r2SCAN gives CuAu7Al2 [I4/mmm] a states at Fermi level with spin-orbit coupling of 0.32 per eV per atom.

r2SCAN with HSE06 band edges predicts that Mg vacancy in BaMg3(CO3)4 [R32] (remark: further charges may be stable) has a zero phonon line (electron capture at charge -1) of 4.30 eV, a relaxation energy (electron capture at charge -1) of 1.55 eV, a mean phonon energy (electron capture at charge -1) of 97 meV, a classical barrier to nonradiative capture (electron capture at charge -1) of 1.22 eV, an emission peak if radiative (electron capture at charge -1) of 2.75 eV and an emission width at 300 K (electron capture at charge -1) of 0.94 eV.

r2SCAN gives CsAgTcF₆ [P3̄1c, #163] a field gradient Vzz (Tc) of 0.76 ×10²¹ V/m², a field gradient's asymmetry (Tc) of 0.00, a quadrupole coupling size (Tc) of 2.36 MHz, a highest NQR line (Tc) of 0.393 MHz, a field gradient Vzz (F) of 9.85 ×10²¹ V/m² and a field gradient's asymmetry (F) of 0.30.

r2SCAN predicts that Hf2FeIr2CuGa2 [P-4m2] has a plasma frequency of 3.54 eV, a rms Fermi velocity of 3.81 ×10⁵ m/s, a resistivity times mean free path of 16.3 ×10⁻¹⁶ Ω m², a lowest plasma frequency of 3.50 eV, a highest plasma frequency of 3.55 eV and a resistivity times mean free path along best axis of 15.9 ×10⁻¹⁶ Ω m².

r2SCAN gives Pt₂InSe₃ [P3̄m1, #164] an energy of formation of -0.52 eV per atom.

r2SCAN gives In3AlP4 [P-43m] a mean linear thermal expansion (1000 K) of 5.6 ppm/K and a mean linear thermal expansion (1300 K) of 5.6 ppm/K.

r2SCAN predicts that ZnTi(SO₄)₃ [R3c, #161] has an elastic constant (C11) of 96.6 GPa, an elastic constant (C12) of 29.6 GPa, an elastic constant (C13) of 76.9 GPa, an elastic constant (C33) of 145 GPa, an elastic constant (C44) of 54.8 GPa and an elastic constant (C14) of -13.0 GPa.

r2SCAN+rVV10 gives NbB₂(0001)/cubic TaN(100), coincidence cell 2 a work of separation of 3.67 J/m², a shortest distance across of 2.21 Å and a contact potential of 3.28 eV.

r2SCAN+U gives inverse spinel CoGa₂O₄ [Imma, #74] (at 600 kelvin) a lattice thermal conductivity of 12 W/(m K), an isotopically pure lattice thermal conductivity of 12 W/(m K), a lattice thermal conductivity in 100 nm grains of 7.1 W/(m K), a lattice thermal diffusivity of 3.3 mm²/s, an isochoric heat capacity of 3.74 MJ/(m³ K) and a heat capacity weighted anharmonic linewidth percent of frequency of 2.9.

r2SCAN+rVV10 predicts that InTa4Te4Se4 [F-43m] has a magnetisation of 0.034 T.

r2SCAN gives the (101̄1) surface of α-Sc (top layer Sc, then Sc) a surface energy of 1.27 J/m².

r2SCAN predicts that Ba5(AsO4)2(SO4)S [Pm] has an energy above hull of 16 meV/atom, a cohesive energy of 5.14 eV/atom and a density of 4.85 g/cm³.